Simulation summary

TiMoN$_{2}$ (P$\bar{6}$m2)
functional: DFT (PBEsol)
entropy at 298.15 K: 53.64 J/(mol K)

Li$_{2}$CaY$_{4}$Cu$_{3}$ (P4/mmm), element: Ca
functional: a learned potential, harmonic, on a structure that the potential relaxed and DFT didn't
ratio of the lowest phonon gap's upper edge to its lower (1 if there is no gap) by a learned potential: 1.27
zero-point energy by a learned potential: 26.2 meV per atom
vibrational entropy at 298 K by a learned potential: 387 J/(mol K)
mean frequency of Ca's vibrations by a learned potential: 126 cm⁻¹
root-mean-square displacement of Ca along one axis at 298 K by a learned potential: 0.163 Å

gallium(I) bromide (GaBr) (P$\bar{3}$m1)
functional: a learned potential, harmonic, on a structure that the potential relaxed and DFT didn't
ratio of the lowest phonon gap's upper edge to its lower (1 if there is no gap) by a learned potential: 1.28
zero-point energy by a learned potential: 21.5 meV per atom
vibrational entropy at 298 K by a learned potential: 95.6 J/(mol K)

LuIrC$_{2}$ (Amm2)
functional: a learned potential, quasi-harmonic to first order, at constant pressure, on a structure that the potential relaxed and DFT didn't
heat capacity at constant pressure at 300 K by a learned potential: 76.8 J/(mol K)

RuOsSi$_{2}$ (Fm$\bar{3}$m), element: Ru
functional: PBEsol, harmonic, at constant volume
harmonic heat capacity at 298 K by PBEsol: 88.0 J/(mol K)

altaite (lead telluride) (PbTe)
functional: DFT (PBEsol)
mean linear thermal expansion coefficient at 300 K: 18.65 10⁻⁶/K
mean Grüneisen parameter at 300 K: 2.078
heat capacity at constant pressure at 300 K: 51.10 J/(mol K)
entropy at 298.15 K: 109.08 J/(mol K)
measured: linear thermal expansion coefficient = 19.8 10⁻⁶/K (cubic, 300 K), Grüneisen parameter = 2 (approximate value), heat capacity = 50.5 J/(mol K) (298 K), standard entropy = 110 J/(mol K) (298 K)

magnesium hafnate (MgHfO3) (R3c)
functional: PBEsol, harmonic
ratio of the lowest phonon gap's upper edge to its lower (1 if there is no gap) by PBEsol: 1.33
zero-point energy by PBEsol: 66.6 meV per atom
vibrational entropy at 298 K by PBEsol: 91.5 J/(mol K)

PtSiSb (P2$_{1}$/c), element: Sb
functional: a learned potential, harmonic, at constant volume, on a structure that the potential relaxed and DFT didn't
harmonic heat capacity at 298 K by a learned potential: 67.8 J/(mol K)